* trigonal Ba3O9SnZr2 (No. 164): rigid-ion Morse (force field) unit cell volume 217.9 Å³, number of formula units Z 1
* monoclinic Ge2IrO48Si21 (No. 5): r²SCAN unit cell volume 1842 Å³, number of formula units Z 2, volume per atom 12.79 Å³
* cubic Ge6Hf4Mn7 (No. 229): r²SCAN volume of the unit cell 527.0 Å³, number of atoms in the cell 34
* cubic Co7W (No. 225): r²SCAN unit cell volume 356.8 Å³, number of formula units Z 4